Calculated properties

cubic perovskite yttrium orthoaluminate / PBEsol / mh* (harmonic average over directions) 0.727 m_e / Hill shear modulus 148.2 GPa / aggregate Young's modulus Y (VRH) 362.0 GPa / elastic constant C11 404.7 GPa / elastic constant C12 121.9 GPa / elastic constant C44 153.0 GPa